Computed values

According to r2SCAN with HSE06 band edges, an indium antisite on the magnesium site in normal spinel magnesium indium sulfide (at the allowed chemical potentials that minimize its formation energy) has a formation energy at the VBM for charge state +1 of -2.04 eV and a formation energy at the VBM for charge state -1 of 3.02 eV. According to r2SCAN with HSE06 band edges, a cobalt-for-titanium substitution in strontium titanate (space group R-3c) (at the allowed chemical potentials that minimize its formation energy) (remark: further charges may be stable; By its imaginary polar vibration the perfect crystal would distort at 0 K, and these numbers are for the undistorted form) has a formation energy at the VBM for charge state -3 of 7.50 eV. According to r2SCAN with HSE06 band edges, a selenium self-interstitial in thorium oxyselenide (space group P4/nmm) (at the allowed chemical potentials that minimize its formation energy) (remark: further charges may be stable) has a formation energy at the VBM for charge state +2 of 3.48 eV, a formation energy at the VBM for charge state +1 of 3.89 eV, a formation energy at the VBM for charge state 0 of 4.19 eV, a formation energy at the VBM for charge state -1 of 6.56 eV and a formation energy at the VBM for charge state -2 of 8.21 eV. At the r2SCAN with HSE06 band edges level, B on Se's site in CuBSe2 (space group Pna21) (site 4a at 0.11 0.14 0.61, in the growth that favours it most) (remark: further charges may be stable) shows a formation energy at the VBM for charge state +1 of 2.83 eV, a formation energy at the VBM for charge state -1 of 3.36 eV, a formation energy at the VBM for charge state -2 of 5.16 eV and a formation energy at the VBM for charge state -3 of 6.94 eV.